Computed values

Compound, Space group, Theory, Remark, Result
K2CdPb, "Cmcm, no. 63", r2SCAN with spin–orbit coupling, "The undoped crystal's own electrons and holes change the coefficient by 10 μV/K or more up to 10¹⁸ per cm³ at 300 K, up to 10²⁰ at 600 K and up to 10²⁰ at 900 K, and the second set's often at heavier doping and lower temperature too. Those values, of which some even have their sign reversed, hang on the gap, and on giving electrons and holes the same relaxation time. r2SCAN usually makes a gap too narrow. HSE06 gives these bands a gap of 0.36 eV", undoped electrical conductivity over relaxation time along the a axis at 300 K 0.033 ×10¹⁸ per Ω m s; undoped electrical conductivity over relaxation time along the a axis at 600 K 0.74 ×10¹⁸ per Ω m s; undoped electrical conductivity over relaxation time along the a axis at 900 K 2.2 ×10¹⁸ per Ω m s; intrinsic b-axis conductivity per unit relaxation time (σ_b/τ) at T = 300 K 0.025 ×10¹⁸ per Ω m s; intrinsic b-axis conductivity per unit relaxation time (σ_b/τ) at T = 600 K 0.54 ×10¹⁸ per Ω m s; intrinsic b-axis conductivity per unit relaxation time (σ_b/τ) at T = 900 K 1.6 ×10¹⁸ per Ω m s
Ti2Ni2AlSb, "I-42d, no. 122", r2SCAN with spin–orbit coupling, "The undoped crystal's own electrons and holes change the coefficient by 10 μV/K or more up to 10¹⁹ per cm³ at 600 K and up to 10²⁰ at 900 K, and the second set's often at heavier doping and lower temperature too. Those values, of which some even have their sign reversed, hang on the gap, and on giving electrons and holes the same relaxation time. HSE06 gives these bands a gap of 0.79 eV", undoped electrical conductivity over relaxation time along the a axis at 600 K 0.030 ×10¹⁸ per Ω m s; undoped electrical conductivity over relaxation time along the a axis at 900 K 0.47 ×10¹⁸ per Ω m s; undoped electrical conductivity over relaxation time along the c axis at 600 K 0.027 ×10¹⁸ per Ω m s; undoped electrical conductivity over relaxation time along the c axis at 900 K 0.41 ×10¹⁸ per Ω m s
PtSnS4, "C2/m, no. 12", r2SCAN with spin–orbit coupling, -, intrinsic conductivity normalised by the relaxation time τ at 900 K 0.0026 ×10¹⁸ per Ω m s
Ge5Te4Se, "I4/mmm, no. 139", r2SCAN with spin–orbit coupling, "The undoped crystal's own electrons and holes change the coefficient by 10 μV/K or more up to 10¹⁸ per cm³ at 300 K, up to 10¹⁹ at 600 K and up to 10²⁰ at 900 K, and the second set's often at heavier doping and lower temperature too. Those values hang on the gap, and on giving electrons and holes the same relaxation time. r2SCAN usually makes a gap too narrow. HSE06 gives these bands a gap of 0.25 eV", intrinsic conductivity normalised by the relaxation time τ at 600 K 7.9 ×10¹⁸ per Ω m s; intrinsic conductivity normalised by the relaxation time τ at 900 K 19 ×10¹⁸ per Ω m s
Sr2AuN, Cmcm, r2SCAN with spin–orbit coupling, "The undoped crystal's own electrons and holes change the coefficient by 10 μV/K or more up to 10²⁰ per cm³ at 300 K, up to 10²⁰ at 600 K and up to 10²¹ at 900 K, and the second set's often at heavier doping and lower temperature too. Those values, of which some even have their sign reversed, hang on the gap, and on giving electrons and holes the same relaxation time. r2SCAN can close a real gap", undoped electrical conductivity over relaxation time along the a axis at 300 K 8.6 ×10¹⁸ per Ω m s; undoped electrical conductivity over relaxation time along the a axis at 600 K 25 ×10¹⁸ per Ω m s; undoped electrical conductivity over relaxation time along the a axis at 900 K 40 ×10¹⁸ per Ω m s; intrinsic b-axis conductivity per unit relaxation time (σ_b/τ) at T = 300 K 0.91 ×10¹⁸ per Ω m s; intrinsic b-axis conductivity per unit relaxation time (σ_b/τ) at T = 600 K 1.8 ×10¹⁸ per Ω m s; intrinsic b-axis conductivity per unit relaxation time (σ_b/τ) at T = 900 K 2.4 ×10¹⁸ per Ω m s
Cu2BeSiS4, "I-42m, no. 121", r2SCAN with spin–orbit coupling, -, undoped electrical conductivity over relaxation time along the a axis at 900 K 0.00015 ×10¹⁸ per Ω m s; undoped electrical conductivity over relaxation time along the c axis at 900 K 7.3e-05 ×10¹⁸ per Ω m s
α-Mg3Bi2, "P-3m1, no. 164", HSE06 with spin–orbit coupling, -, undoped electrical conductivity over relaxation time along the a axis at 300 K 22 ×10¹⁸ per Ω m s; undoped electrical conductivity over relaxation time along the a axis at 600 K 25 ×10¹⁸ per Ω m s; undoped electrical conductivity over relaxation time along the a axis at 900 K 30 ×10¹⁸ per Ω m s; undoped electrical conductivity over relaxation time along the c axis at 300 K 35 ×10¹⁸ per Ω m s; undoped electrical conductivity over relaxation time along the c axis at 600 K 37 ×10¹⁸ per Ω m s; undoped electrical conductivity over relaxation time along the c axis at 900 K 40 ×10¹⁸ per Ω m s
HgZnS2, "Cm, no. 8", r2SCAN with spin–orbit coupling, "The undoped crystal's own electrons and holes change the coefficient by 10 μV/K or more up to 10¹⁸ per cm³ at 900 K, and the second set's often at heavier doping and lower temperature too. Those values hang on the gap, and on giving electrons and holes the same relaxation time. r2SCAN usually makes a gap too narrow. HSE06 gives these bands a gap of 1.52 eV", "intrinsic electrical conductivity in the most conductive direction divided by the relaxation time at 600 K 0.00078 ×10¹⁸ per Ω m s; intrinsic electrical conductivity in the most conductive direction divided by the relaxation time at 900 K 0.026 ×10¹⁸ per Ω m s; second-highest principal conductivity over scattering time at 600 K without doping 0.00068 ×10¹⁸ per Ω m s; second-highest principal conductivity over scattering time at 900 K without doping 0.024 ×10¹⁸ per Ω m s; undoped electrical conductivity normalised by relaxation time τ (third principal axis, 600 K) 0.00062 ×10¹⁸ per Ω m s; undoped electrical conductivity normalised by relaxation time τ (third principal axis, 900 K) 0.022 ×10¹⁸ per Ω m s"